Computed values

[HISS] Ag2NiO2 [R-3m, no. 166] (remark: doubtful: it relaxed to a cell whose proportions differ from the given one's by over 8%; other calculations of this phase find no net moment): total spin moment per formula unit = 1.62 μB
[DFT-r2SCAN] Cs3AgO2 [P42/mnm]: total spin moment per formula unit = 0.00 μB
[DFT-r2SCAN] CaGa2O4 [Fd-3m, no. 227]: total spin moment per formula unit = 0.00 μB
[r2SCAN+U] Ba2YFeO5 [P21/c, no. 14]: total spin moment per formula unit = 0.00 μB
[DFT-PBEsol] GdPd2In3 [P6/mmm, no. 191] (remark: another spin order may be lower): total spin moment per formula unit = 7.11 μB
[DFT-r2SCAN] MgV3O9 [C2/c] (remark: the magnetic order is undecided): total spin moment per formula unit = 1.00 μB
[DFT-HSE06] SnTe3O8 [Ia-3, no. 206]: total spin moment per formula unit = 0.00 μB
[PW91] NbCo2Cu [P3m1] (remark: another spin order may be lower): total spin moment per formula unit = 3.04 μB
[SCAN+rVV10] Heusler Co2MnSb: total spin moment per formula unit = 6.0 μB
[PBE+U] Rb2CoAs2O7 [P-421m, no. 113]: total spin moment per formula unit = 0.00 μB
[r2SCAN+U+rVV10] PbMn2O4 [P21/m]: total spin moment per formula unit = 0.00 μB
[r2SCAN+rVV10] Sc2CI2 [P-3m1, no. 164]: total spin moment per formula unit = 0.00 μB
[DFT-r2SCAN] Co2NiIrGa4 [R-3m]: total spin moment per formula unit = 0.00 μB
[PBE0] ScGaO3 [P63cm]: total spin moment per formula unit = 0.00 μB
[DFT-r2SCAN] NaB2H7 [C2, no. 5]: total spin moment per formula unit = 0.00 μB
[r2SCAN+rVV10] Mg2PCl [Pna21]: total spin moment per formula unit = 0.00 μB